First-principles data

HSE06 gives Zr3TiO8 (I-42m) a calculated E_gap of 5.13 eV.